triclinic KCrSn$_2$Br$_8$ [P-1, no. 2] | r²SCAN+U+rVV10 | valence band edge splitting ΔE$_v$ between spin channels 0.00 eV | opposite-spin CBM relative to the overall CBM 1.20 eV
triclinic La$_4$Co$_3$CrO$_{12}$ [P-1, no. 2] | r²SCAN+U | valence band edge splitting ΔE$_v$ between spin channels 0.76 eV | opposite-spin CBM relative to the overall CBM 0.05 eV
V6O7F5 [P1] | r²SCAN+U | valence band edge splitting ΔE$_v$ between spin channels 2.51 eV | opposite-spin CBM relative to the overall CBM 1.61 eV
monoclinic RbV$_5$S$_8$ [Cm, no. 8] | r²SCAN | valence band edge splitting ΔE$_v$ between spin channels 0.13 eV | opposite-spin CBM relative to the overall CBM 0.23 eV
Tl4PuS4 [C2/m] | r²SCAN+rVV10 | valence band edge splitting ΔE$_v$ between spin channels 0.23 eV | opposite-spin CBM relative to the overall CBM 1.05 eV
Ca4Mg3FeSi8O24 [P1] | r²SCAN+U | valence band edge splitting ΔE$_v$ between spin channels 1.33 eV | opposite-spin CBM relative to the overall CBM 0.00 eV
triclinic NaPuSn$_2$Cl$_8$ [P-1, no. 2] | r²SCAN+U | valence band edge splitting ΔE$_v$ between spin channels 0.32 eV | opposite-spin CBM relative to the overall CBM 1.43 eV
triclinic C$_{14}$H$_{20}$CoN$_{10}$O$_8$ [P-1, no. 2] | r²SCAN+rVV10 | valence band edge splitting ΔE$_v$ between spin channels 0.85 eV | opposite-spin CBM relative to the overall CBM 0.67 eV
K3La2CeSe6 [C2/m] | r²SCAN+rVV10 | valence band edge splitting ΔE$_v$ between spin channels 1.53 eV | opposite-spin CBM relative to the overall CBM 0.05 eV
tetragonal Cs$_3$WF$_8$ [I-42m, no. 121] | r²SCAN+U | valence band edge splitting ΔE$_v$ between spin channels 2.39 eV | opposite-spin CBM relative to the overall CBM 0.20 eV
trigonal RbSrCrCl$_6$ [P-31c, no. 163] | r²SCAN+U+rVV10 | valence band edge splitting ΔE$_v$ between spin channels 0.20 eV | opposite-spin CBM relative to the overall CBM 1.33 eV
MgCd2PuO6 [R3] | r²SCAN+U | valence band edge splitting ΔE$_v$ between spin channels 0.49 eV | opposite-spin CBM relative to the overall CBM 0.76 eV
triclinic Cu$_2$Mn$_3$Cr(PO$_4$)$_6$ [P1, no. 1] | r²SCAN+U | valence band edge splitting ΔE$_v$ between spin channels 0.14 eV | opposite-spin CBM relative to the overall CBM 0.40 eV
K4NaPu3O12 [C2/m] | r²SCAN+U | valence band edge splitting ΔE$_v$ between spin channels 0.69 eV | opposite-spin CBM relative to the overall CBM 0.34 eV
CuRuF6 [P-1] | r²SCAN+U | valence band edge splitting ΔE$_v$ between spin channels 0.74 eV | opposite-spin CBM relative to the overall CBM 1.47 eV
CrK<sub>2</sub>RbCl<sub>6</sub> [No. 14] | r²SCAN+U+rVV10 | valence band edge splitting ΔE$_v$ between spin channels 0.08 eV | opposite-spin CBM relative to the overall CBM 1.33 eV
CeIn3Cl6 [P21/c] | r²SCAN+U | valence band edge splitting ΔE$_v$ between spin channels 0.62 eV | opposite-spin CBM relative to the overall CBM 0.56 eV
monoclinic Na$_3$PaCl$_7$ [Cm, no. 8] | r²SCAN+rVV10 | valence band edge splitting ΔE$_v$ between spin channels 2.22 eV | opposite-spin CBM relative to the overall CBM 0.45 eV
monoclinic CrP$_4$O$_{12}$ [P2$_1$, no. 4] | r²SCAN+U | valence band edge splitting ΔE$_v$ between spin channels 0.23 eV | opposite-spin CBM relative to the overall CBM 2.22 eV
rhombohedral Rb$_2$KPu$_3$O$_{12}$ [R-3m, no. 166] | r²SCAN+U | valence band edge splitting ΔE$_v$ between spin channels 0.08 eV | opposite-spin CBM relative to the overall CBM 0.09 eV
monoclinic CuMn$_2$O$_5$ [C2/c, no. 15] | r²SCAN+U | valence band edge splitting ΔE$_v$ between spin channels 0.19 eV | opposite-spin CBM relative to the overall CBM 1.33 eV
triclinic Li$_4$FeP$_6$O$_{18}$ [P1, no. 1] | r²SCAN+U | valence band edge splitting ΔE$_v$ between spin channels 1.33 eV | opposite-spin CBM relative to the overall CBM 0.40 eV
trigonal KMnScF$_6$ [P-31c, no. 163] | r²SCAN+U | valence band edge splitting ΔE$_v$ between spin channels 3.03 eV | opposite-spin CBM relative to the overall CBM 0.34 eV
NaNpVCl6 [P-31c] | r²SCAN+U | valence band edge splitting ΔE$_v$ between spin channels 2.32 eV | opposite-spin CBM relative to the overall CBM 0.73 eV